Calculated properties

When aluminium (Al) [P6/mmm] is calculated with EAM (force field), the unit-cell volume (3 atoms) is 50.89 Å³. We ran DFT-PBEsol on CoPt4Pd [P4/mmm] and found that its unit-cell volume is 85.48 Å³ and its number of atoms in the cell is 6. When In5Sn2Bi5 [C2/m] is calculated with r2SCAN+rVV10, the unit-cell volume is 691.9 Å³, the number of atoms in the cell is 24 and the volume per atom is 28.83 Å³. We ran DFT-PBE on IrV3O6 [R3m] and found that its unit-cell volume (hexagonal axes, Z = 3) is 630.6 Å³.